crystal; space group; method; result
WRe2C; P63/mmc, hexagonal; DFT-r2SCAN; "modulus of rigidity 162 GPa; Young's modulus 424 GPa"
HfO2(101) (P42/nmc)/AgI(110) (F-43m) junction; -; r2SCAN+rVV10 with HSE06 band edges; "valence band step from AgI to HfO2 -2.71 eV; conduction band step from AgI to HfO2 1.32 eV"